Computed values

TmRuGe in Pnma, No. 62, (101) facet, TmGe termination above Tm; r2SCAN meta-GGA; outer atoms move out from slab middle (Ge) -0.01 Å; outer atoms move out from slab middle (Tm) -0.13 Å
Ca2Al2SiO7 in P21, No. 4, (001) facet, O termination above CaSiO; r2SCAN meta-GGA; outer atoms move out from slab middle (O) -0.28 Å
Cs2Na3TlO4 in P21/c, (011) surface, ending in O over Na; r2SCAN meta-GGA; outer atoms move out from slab middle (O) -0.51 Å
wurtzite SiC, (10-10) facet, SiC termination above SiC; r2SCAN meta-GGA; outer atoms move out from slab middle (Si) -0.25 Å; outer atoms move out from slab middle (C) -0.09 Å
cubic SrTiO3 in Pm-3m, (100) surface, ending in half a plane of TiO2 over SrO; r2SCAN meta-GGA; outer atoms move out from slab middle (Ti) -0.11 Å
Li2EuGeS4 in I-42m, No. 121, (110) facet, half a plane of Li termination above S; r2SCAN meta-GGA; outer atoms move out from slab middle (Li) -0.60 Å
B2 ScRh in Pm-3m, (100) surface, ending in half a plane of Sc over Rh; r2SCAN meta-GGA; outer atoms move out from slab middle (Sc) -0.21 Å
NiIn2S4 in Imma, No. 74, (110) facet, half a plane of In termination above S; r2SCAN meta-GGA; outer atoms move out from slab middle (In) 0.26 Å
HfO2 in P42/nmc, No. 137, (100) facet, half a plane of HfO2 termination above HfO2; r2SCAN meta-GGA; outer atoms move out from slab middle (Hf) -0.31 Å
spinel MgGa2O4, (110) facet, half a plane of O termination above half a plane of Ga, half a plane of O and MgGaO2; r2SCAN meta-GGA; outer atoms move out from slab middle (O) 0.01 Å
perovskite EuPdH3, (110) facet, half a plane of H termination above EuPdH; r2SCAN meta-GGA; outer atoms move out from slab middle (H) -0.28 Å
Ce2NCl3 in Ibam, (011) surface, ending in Ce over Cl; r2SCAN+U; outer atoms move out from slab middle (Ce) -0.53 Å
Sc5TiN6 in C2/m, No. 12, (131) facet, Sc5TiN6 termination above Sc5TiN6; r2SCAN meta-GGA; outer atoms move out from slab middle (N) -0.03 Å; outer atoms move out from slab middle (Sc) -0.05 Å; outer atoms move out from slab middle (Ti) -0.20 Å
Ca2TaN3 in Cmc21, No. 36, (010) facet, N termination above Ca2Ta; r2SCAN meta-GGA; outer atoms move out from slab middle (N) 0.04 Å
PtIn in C2/m, (51-1) surface, ending in PtIn2 over Pt; r2SCAN meta-GGA; outer atoms move out from slab middle (Pt) -0.20 Å; outer atoms move out from slab middle (In) 0.05 Å
BaNbRhAs2 in I-4m2, No. 119, (001) facet, half a plane of Ba termination above As; r2SCAN meta-GGA; outer atoms move out from slab middle (Ba) -0.41 Å
PaN in Fm-3m, No. 225, (110) facet, PaN termination above PaN; r2SCAN meta-GGA; outer atoms move out from slab middle (Pa) -0.06 Å; outer atoms move out from slab middle (N) -0.24 Å
Ca4IrGa in C2/c, No. 15, (110) facet, CaGa termination above Ca; r2SCAN meta-GGA; outer atoms move out from slab middle (Ca) -0.06 Å; outer atoms move out from slab middle (Ga) -0.35 Å
anti-CdI2-type Ti2O in P-3m1, No. 164, (10-10) facet, half a plane of O termination above Ti; r2SCAN meta-GGA; outer atoms move out from slab middle (O) -0.15 Å
ThSiSe in I4/mmm, No. 139, (001) facet, Se termination above Th; r2SCAN meta-GGA; outer atoms move out from slab middle (Se) 0.07 Å
SrPd2Bi2 in P21/m, (010) surface, ending in SrPd2Bi2 over SrPd2Bi2; r2SCAN+rVV10; outer atoms move out from slab middle (Sr) -0.23 Å; outer atoms move out from slab middle (Bi) 0.30 Å
monoclinic MnSb2S4 in C2/m, No. 12, (10-2) facet, Sb termination above S, S, S and S; r2SCAN+rVV10; outer atoms move out from slab middle (Sb) -0.07 Å
Sr2TmReO6 in Fm-3m, No. 225, (110) facet, 2 O termination above Sr2TmReO2; r2SCAN meta-GGA; outer atoms move out from slab middle (O) -0.25 Å
SrRhTeO6 in P312, No. 149, (0001) facet, half a plane of Sr termination above 3 O; r2SCAN meta-GGA; outer atoms move out from slab middle (Sr) -0.48 Å